DFT results

CaHfNi₂ [P4/mmm] by r2SCAN+rVV10 -> unit cell volume 70.56 Å³, number of atoms in the cell 4
BaYSe₂ [R3̄m] by r2SCAN+rVV10 -> conventional cell volume (hexagonal axes) 343.8 Å³, number of atoms in the cell 12, volume per atom 28.65 Å³
As₂Se₂S [R3̄m] by r2SCAN+rVV10 -> cell volume V (hexagonal axes) 332.1 Å³, number of formula units Z 3
In₃GaAs₄ [Pmm2] by HISS -> cell volume 211.5 Å³, number of formula units Z 1
CdSnO₂ [P2₁/m] by DFT-PBEsol -> volume of the conventional unit cell (16 atoms) 256.8 Å³
LiBr [P4₂/mnm] by DFT-PBEsol -> volume of the conventional unit cell 204.2 Å³, number of formula units Z 4
V₃B₃C [Cmcm] by DFT-PBEsol -> volume of the unit cell (Z = 4) 234.2 Å³
MgCd3SeTe3 [P3m1] by PET-MAD-S 1.6 (machine-learned potential) -> conventional cell volume 266.0 Å³, number of formula units Z 1
Ti₃S₅ [C2/c] by MACE-MPA-0 (machine-learned potential) -> unit cell volume (32 atoms) 581.9 Å³
rhombohedral S by MS2 -> unit cell volume (hexagonal axes) 498.6 Å³, number of atoms in the cell 18
Cs₂SiF₆ [Fm3̄m] by DFT-PBE -> unit cell volume 729.7 Å³, number of formula units Z 4
BiAuO₂ [Cmcm] by r2SCANh -> cell volume V 286.4 Å³, number of formula units Z 4
Au₃VS₃Se [R3m] by r2SCAN+SOC -> unit cell volume (hexagonal axes, 24 atoms) 601.6 Å³, volume per atom 25.07 Å³
Pb₂RuSnO₆ [P4/mmm] by CHGNet 0.3.0 (machine-learned potential) -> cell volume V (Z = 1) 135.4 Å³
Ti₃GeN₂ [P6₃/mmc] by MACE-MPA-0 (machine-learned potential) -> volume of the unit cell (Z = 2) 141.5 Å³, volume per atom 11.79 Å³
SrAuSi [I4̄m2] by TM -> volume of the unit cell 285.1 Å³, number of atoms in the cell 12
HfFeSb [F4̄3m] by DFT-r2SCAN -> unit cell volume 229.6 Å³, number of atoms in the cell 12
Hf₂MoIn [Cmmm] by MS-PBEl -> unit cell volume (Z = 2) 158.2 Å³
nitratine (NaNO3) [R-3c] by DFT-r2SCAN -> cell volume (hexagonal axes) 365.7 Å³, number of atoms in the cell 30
BiSbSeTe₂ [C2/m] by PBE+D3(BJ) -> cell volume V 611.7 Å³, number of formula units Z 4
Cd₂GaSbO₆ [R3] by DFT-r2SCAN -> cell volume (hexagonal axes) 341.7 Å³, number of formula units Z 3
GaAsO₄ [C222₁] by r2SCAN+rVV10 -> volume of the unit cell (24 atoms) 336.5 Å³
Rb₂PuI₄Br₂ [C2/m] by r2SCAN+rVV10 -> volume of the unit cell 732.6 Å³, number of atoms in the cell 18
SrCdZnF6 [Cmcm] by DFT-r2SCAN -> cell volume V (Z = 4) 499.3 Å³, volume per atom 13.87 Å³